{"formula": "K2AgZnBr5", "sg": "Cmc2_1, orthorhombic", "xc": "r²SCAN+rVV10 shifted to the HSE06 gap", "zero-frequency electronic refractive index": 1.82, "optical permittivity ε_opt": 3.32, "refractive index at 589 nm": 1.86, "long-wavelength refractive-index anisotropy": 0.015, "Δn(589 nm)": 0.016, "Abbe coefficient": 30}
{"formula": "huntite-type neodymium gallium borate", "case": "antisite Nd on the Ga sublattice (Nd(Ga))", "xc": "r²SCAN with HSE06 band edges", "E_ZPL (electron capture, initial charge +1) [eV]": 5.52, "Franck-Condon shift dFC for capture of an electron by a center of charge +1 [eV]": 1.53, "average phonon energy ⟨ħω⟩ for electron trapping at a defect of charge +1 [meV]": 81, "lower bound on the Huang–Rhys factor S for electron capture in charge state +1": 18.9, "classical ΔEb for nonradiative electron capture at charge +1 [eV]": 2.61, "emission peak energy for radiative electron capture in charge state +1 [eV]": 4.00}
{"formula": "skutterudite Co2Ge3Te3", "sg": "R-3, rhombohedral", "xc": "r²SCAN shifted to the HSE06 gap", "computed energy difference ΔE (absorption onset minus band gap) [eV]": 0.14, "direct absorption onset at α = 10 μm⁻¹ [eV]": 1.83, "linear absorption coefficient (direct transitions, 589 nm) [per μm]": 38, "ideal solar cell efficiency for a 0.5 μm thick absorber with direct absorption only [%]": 27.6}
{"formula": "SrZn6Ga2", "sg": "P4/mmm, tetragonal", "xc": "DFT (r2SCAN)", "spectral width of the hyperbolic regime [eV]": 0.00, "average interband ε₂ between 800 and 2500 nm": 34}
{"formula": "Ag(001) on Cu2O(111) (cuprite structure)", "xc": "r²SCAN+rVV10 with HSE06 band edges", "n-type SBH [eV]": 0.89}
{"formula": "Sr2Ti2Sb2OF2", "sg": "I4/mmm, tetragonal", "case": "(001)-plane biaxial strain: +2%, cell clamped out of plane", "xc": "DFT (r2SCAN)", "DOS within ~0.2 eV of EF [states/eV per atom]": 0.424, "strain energy [meV atom⁻¹]": 9.697, "mean in-plane normal stress in the tension-positive convention [GPa]": 3.943}
{"formula": "perovskite potassium nickel trifluoride", "experiment": "band gap 6.2 eV (cubic perovskite, approximate value)", "xc": "hybrid DFT (HSE06)", "computed energy band gap [eV]": 6.2}
{"formula": "Ge covered by Al2Ti2O7", "xc": "r²SCAN with hybrid band edges", "remark": "a learned potential made the glass; this method failed its lab check", "conduction band discontinuity (barrier for electrons) [eV]": 1.716, "valence band discontinuity (barrier for holes) [eV]": 3.236}